trigonal V$_3$Mo$_2$Cr$_4$ [#164], at 15 GPa by DFT (PBEsol) → mean atomic volume 12.0 Å^3/atom
K2BaUTe4 [P2/m] by r²SCAN+rVV10 → VB1–VB2 splitting in the spin channel of the VBM 0.31 eV
monoclinic Sc$_2$MoAl$_2$Ga [#12] by r²SCAN-L → formation energy -0.47 eV per atom
hexagonal copper(III) fluoride [#182] by WC → lowest q = 0 optical phonon frequency ν$_{opt}$ (minus sign if imaginary) 148.1 1/cm
tetragonal AlMnAg2Se4 [No. 82], (101) surface plane, top layer Ag, then Se by r²SCAN+rVV10 → work function 5.65 eV
monoclinic ordered TiPtSn$_{0.5}$Si$_{0.5}$ [#6], $\mathrm{Va_{Si}}$, site 1a at 0.25 0 0.24 by r²SCAN with HSE06 band edges (remark: further charges may be stable) → no-phonon line energy for electron trapping by the defect in charge state 0 0.77 eV, lattice relaxation energy for electron capture by the 0 charge state 0.11 eV, mean phonon energy ħω for electron capture at q = 0 27 meV, lower-bound estimate of the Huang–Rhys parameter S for electron trapping in charge state 0 4.0, classical electron capture barrier ΔE$_b$ (initial charge 0) 1.04 eV, luminescence peak if a centre of charge 0 captures an electron radiatively 0.67 eV
tetragonal Hf$_3$TaPd$_5$ [#129] by DFT (r2SCAN) → magnetization M 0.00 μB per atom
trigonal Mn$_2$Ni$_3$Ga [#164] by DFT (r2SCAN) → spectral position of the reflectivity minimum 430 nm, dip reflectivity R$_{dip}$ 38 %